Simulation summary

1. Ba2SrY4O9 in R3: HSE06 (remark: doubtful: it includes the strain energy of another functional's geometry) excess enthalpy over a mechanical mixture of R3 Sr₃Y₄O₉ and R3 Ba₃Y₄O₉ 11.85 meV/atom